NbO(100)/monoclinic Ga2O3(100) interface by r2SCAN+rVV10 (remark: this method failed a lab check: work of separation) -> work of separation 2.59 J/m²
ZnSe(111)A/Bi2Se3(0001) interface by r2SCAN+rVV10 -> work of separation 0.382 J/m², shortest distance across 2.79 Å, interface dipole 0.370 eV
Au(111)/Tm2O2S(0001) interface by r2SCAN+rVV10 (remark: this method failed a lab check: work of separation) -> work of separation 0.738 J/m²
Pb(111) on W-ended WC(0001) (tungsten carbide structure) by r2SCAN+rVV10 -> work of separation 2.34 J/m², work of adhesion (at most twice the metal's surface energy) 0.931 J/m², contact angle 0 degrees, spacing 2.47 Å
NbTe4(110)/W2C(101) interface by r2SCAN+rVV10 -> work of separation 2.17 J/m², shortest distance across 2.64 Å, contact potential -0.14 eV
I4/mmm SrGa4(112) on P-3m1 HfS2(0001) by r2SCAN+rVV10 (remark: this method failed a lab check: work of separation) -> work of separation 0.62 J/m²
Lu2O3(100)/AlInN2(010) [wurtzite (10-10)] interface by r2SCAN+rVV10 -> work of separation 1.72 J/m², shortest distance across 2.07 Å, interface dipole -1.34 eV
R-3m Bi2GeTe4(0001) on P63/mmc WSe2(0001) by r2SCAN+rVV10 -> work of separation 0.27 J/m², shortest distance across 3.70 Å, interface dipole 0.02 eV
Sc2C(0001)/Pb2ZrTiO6(100) [perovskite (110)] interface by r2SCAN+rVV10 (remark: this method failed a lab check: work of separation) -> work of separation 3.31 J/m²
CaCrO4(100)/SnO2(100) interface by r2SCAN+rVV10 -> work of separation 0.475 J/m², shortest distance across 2.15 Å, interface dipole -1.01 eV
CdGeAs2(100)/AlInAs2(001) [zincblende (100)] interface, fit 4 by r2SCAN+rVV10 -> work of separation 1.80 J/m², shortest distance across 2.45 Å, interface dipole 0.17 eV
cubic CdS(110)/ZrOS(110) interface by r2SCAN+rVV10 -> work of separation 1.26 J/m², shortest distance across 2.40 Å, interface dipole 0.159 eV
I4/mmm In(101) on Pnma CaZrO3(010) by r2SCAN+rVV10 (remark: this method failed a lab check: work of separation) -> work of separation 0.726 J/m²
Ag(001) on MoN-ended MoN(11−20) (δ-MoN structure) by r2SCAN+rVV10 -> work of separation 2.22 J/m², work of adhesion (at most twice the metal's surface energy) 2.22 J/m², contact angle 44 degrees, spacing 2.28 Å
PtSe2(0001)/V(111) interface by r2SCAN+rVV10 -> work of separation 2.52 J/m², shortest distance across 2.38 Å, contact potential 1.04 eV
I4/mmm PbF4(001) on P42/mnm TiO2(100) by r2SCAN+rVV10 -> work of separation 1.03 J/m², shortest distance across 1.90 Å, interface dipole 2.06 eV
NbRh3(100)/TiC(100) interface by r2SCAN+rVV10 -> work of separation 3.81 J/m², shortest distance across 2.06 Å, contact potential 0.28 eV
VFeSb(110)/AlInAs2(100) [zincblende (110)] interface by r2SCAN+rVV10 -> work of separation 2.37 J/m², shortest distance across 2.35 Å, interface dipole -0.15 eV
TlInTe2(110)/Nd2O2Se(0001) interface by r2SCAN+rVV10 -> work of separation 0.33 J/m², shortest distance across 3.12 Å, interface dipole -0.13 eV
Nd2O2S(01-11)/ZnSe(110) interface, fit 2 by r2SCAN+rVV10 -> work of separation 0.459 J/m², shortest distance across 1.99 Å, interface dipole -1.11 eV
HfS2(0001)/cubic ZrO2(111) interface, fit 2 by r2SCAN+rVV10 -> work of separation 0.305 J/m², shortest distance across 2.92 Å, interface dipole 0.0225 eV
RbCl(110)/Ag3PS4(100) interface, fit 3 by r2SCAN+rVV10 -> work of separation 0.381 J/m², shortest distance across 2.48 Å, interface dipole -1.52 eV
RuP2(001)/Ta3N5(001) interface, fit 2 by r2SCAN+rVV10 -> work of separation 2.26 J/m², shortest distance across 1.74 Å, interface dipole 1.57 eV
SrIn2O4(001)/SrTiO3(110) interface by r2SCAN+rVV10 -> work of separation 1.55 J/m², shortest distance across 1.93 Å, interface dipole -0.182 eV
CaCN2(01-12)/CuInSe2(103) interface by r2SCAN+rVV10 -> work of separation 0.563 J/m², shortest distance across 2.34 Å, interface dipole -2.20 eV
I41/amd HfSiO4(100) on P42/mnm MgF2(110) by r2SCAN+rVV10 -> work of separation 0.818 J/m², shortest distance across 2.12 Å, interface dipole -0.731 eV
CoGe(110)/CaAgAs(0001) interface by r2SCAN+rVV10 (remark: this method failed a lab check: work of separation) -> work of separation 1.24 J/m²
Sr3P2O8(0001)/cubic ZrO2(111) interface by r2SCAN+rVV10 -> work of separation 0.41 J/m², shortest distance across 2.61 Å, interface dipole -0.07 eV
CuAlS2(101)/ZnGeP2(101) interface, fit 2 by r2SCAN+rVV10 -> work of separation 1.20 J/m², shortest distance across 2.19 Å
I-4 Cu2ZnSnSe4(001) on Pm-3m BaSnO3(100), fit 2 by r2SCAN+rVV10 -> work of separation 1.57 J/m², shortest distance across 2.11 Å, interface dipole 1.16 eV
TmMg(110)/LuTaO4(010) interface by r2SCAN+rVV10 (remark: this method failed a lab check: work of separation) -> work of separation 1.27 J/m²
Ag(001) on CoSi(110) (FeSi structure) by r2SCAN+rVV10 -> work of separation 2.12 J/m², work of adhesion (at most twice the metal's surface energy) 2.12 J/m², contact angle 51 degrees, spacing 1.74 Å